Computed values

crystal  method  remark  result
amorphous Si85Al9B6 oxynitride with 62% N  r²SCAN with HSE06's shift  a learned potential made the glass  calculated optical band gap (Tauc) 4.851 eV; refractive index (633 nm) 1.839
a-Si30.2Sr14.2O17.8N37.8  r²SCAN with HSE06's shift  a learned potential made the glass  calculated optical band gap (Tauc) 4.337 eV; refractive index (633 nm) 1.905
a-Hf26.2Si3Al1.7Te2.7O66.4  r²SCAN with HSE06's shift  a learned potential made the glass  calculated optical band gap (Tauc) 4.67 eV; refractive index (633 nm) 2.043
a-Hf20Mg20O60  r²SCAN with HSE06's shift  a learned potential made the glass  calculated optical band gap (Tauc) 5.557 eV; refractive index (633 nm) 1.929
a-Ti18Hf15.3O66.7  r²SCAN with HSE06's shift  a learned potential made the glass  calculated optical band gap (Tauc) 4.250 eV; refractive index (633 nm) 2.271
a-Ge17.3Zr10Hf6O66.7  r²SCAN with HSE06's shift  a learned potential made the glass  calculated optical band gap (Tauc) 5.05 eV; refractive index (633 nm) 1.950
a-GeAsTeSe (atomic ratio Ge:As:Te:Se = 26:5:44:25)  r²SCAN with HSE06's shift  a learned potential made the glass; this method failed a lab check: Tauc gap, between like materials  calculated optical band gap (Tauc) 0.819 eV
a-Sn15.2In12.2Al9.6O63  r²SCAN with HSE06's shift  a learned potential made the glass  calculated optical band gap (Tauc) 2.727 eV; refractive index (633 nm) 1.993